Calculated properties

We ran HSE06+BSE on lithium indium gallium oxide (Li2InGaO4) [I-4] (P = 3 GPa) and found that its refractive index at 589 nm with excitons is 1.973.
When potassium silver zirconium selenide (KAg3ZrSe4) [P-43m] is calculated with G0W0+BSE, the refractive index at 589 nm with excitons is 2.504.
We ran G0W0+BSE on zinc-blende MgSe [F-43m] (+0.75% biaxial strain in the (111) plane) and found that its refractive index at 589 nm with excitons is 2.226. When unstrained MgSe (phase not stated) is measured, the refractive index is 2.44 (at 589 nm).